Simulation summary

At the r2SCAN meta-GGA level, Be2CaGe2 (space group #129) shows a width of the energy window where the principal components of Re ε differ in sign of 0.33 eV, a chroma in the L*a*b* color space of 3, a L* value of 69, an a* of 0.00, a CIELAB yellow-blue coordinate b* of -3 and a minimum plasma frequency over polarization directions of 1.84 eV. According to r2SCAN meta-GGA, HgInMg2 (space group #139) has a width of the energy window where the principal components of Re ε differ in sign of 0.00 eV, a chroma in the L*a*b* color space of 6, a L* value of 89, an a* of 5, a CIELAB yellow-blue coordinate b* of -3 and a minimum plasma frequency over polarization directions of 9.56 eV. At the r2SCAN meta-GGA level, AlY2 (space group #62) shows a width of the energy window where the principal components of Re ε differ in sign of 0.00 eV, a chroma in the L*a*b* color space of 5, a L* value of 78, an a* of -1, a CIELAB yellow-blue coordinate b* of 5 and a minimum plasma frequency over polarization directions of 2.07 eV. According to r2SCAN meta-GGA, LuNiSn4 (space group #65) has a width of the energy window where the principal components of Re ε differ in sign of 0.00 eV, a chroma in the L*a*b* color space of 4, a L* value of 82, an a* of 1, a CIELAB yellow-blue coordinate b* of 3 and a minimum plasma frequency over polarization directions of 2.55 eV. According to r2SCAN meta-GGA, PdSr2 (space group #62) has a width of the energy window where the principal components of Re ε differ in sign of 0.00 eV, a chroma in the L*a*b* color space of 13, a L* value of 76, an a* of 3, a CIELAB yellow-blue coordinate b* of 13 and a minimum plasma frequency over polarization directions of 2.02 eV. According to r2SCAN meta-GGA, CaZn (space group #63) has a width of the energy window where the principal components of Re ε differ in sign of 0.00 eV, a chroma in the L*a*b* color space of 5, a L* value of 88, an a* of 0.00, a CIELAB yellow-blue coordinate b* of 5 and a minimum plasma frequency over polarization directions of 3.72 eV. According to r2SCAN meta-GGA, AlGaY (space group #187) has a width of the energy window where the principal components of Re ε differ in sign of 0.00 eV, a chroma in the L*a*b* color space of 4, a L* value of 73, an a* of -3, a CIELAB yellow-blue coordinate b* of 2 and a minimum plasma frequency over polarization directions of 4.17 eV. According to r2SCAN meta-GGA, CaMgCd (space group Pnma) has a width of the energy window where the principal components of Re ε differ in sign of 0.00 eV, a chroma in the L*a*b* color space of 6, a L* value of 91, an a* of -1, a CIELAB yellow-blue coordinate b* of 6 and a minimum plasma frequency over polarization directions of 3.92 eV. At the r2SCAN meta-GGA level, S4ScZr2 (space group #10) shows a width of the energy window where the principal components of Re ε differ in sign of 0.00 eV, a chroma in the L*a*b* color space of 35, a L* value of 62, an a* of 25, a CIELAB yellow-blue coordinate b* of 25 and a minimum plasma frequency over polarization directions of 3.55 eV. According to r2SCAN meta-GGA, Al7B4Ti (space group #164) has a width of the energy window where the principal components of Re ε differ in sign of 0.00 eV, a chroma in the L*a*b* color space of 2, a L* value of 93, an a* of 1, a CIELAB yellow-blue coordinate b* of 2 and a minimum plasma frequency over polarization directions of 4.03 eV. According to r2SCAN meta-GGA, InNbTe2 (space group #187) has a width of the energy window where the principal components of Re ε differ in sign of 0.10 eV, a chroma in the L*a*b* color space of 5, a L* value of 69, an a* of 5, a CIELAB yellow-blue coordinate b* of 1 and a minimum plasma frequency over polarization directions of 2.32 eV. According to r2SCAN meta-GGA, Pd2Sn (space group Pnma) has a width of the energy window where the principal components of Re ε differ in sign of 0.00 eV, a chroma in the L*a*b* color space of 7, a L* value of 77, an a* of 4, a CIELAB yellow-blue coordinate b* of 6 and a minimum plasma frequency over polarization directions of 4.48 eV.